First-principles data

Within r²SCAN, Y4Pt3 (R-3) is found to have an absorption of a small sphere in water (400 to 700 nm) of 23 μm²/μm³ and an absorption of a small sphere in water (700 to 1350 nm) of 5.0 μm²/μm³.

Within r2SCAN+rVV10, FrAuUTe3 (No. 63) is found to have an electron mass (along c) of 1.4 m_e and an electron mass (along a) of 1.9 m_e.

CsGd2Ag3Te5 (No. 63) was studied in r2SCAN+rVV10, where its largest spin moment within a sphere equals 7.02 μB and its best other order less best altermagnet equals -1.5 meV per magnetic atom.

SrIrP (No. 198) was studied in r²SCAN, where its interband ε2 (3 eV) equals 11 and its interband ε2 (5 eV) equals 4.4.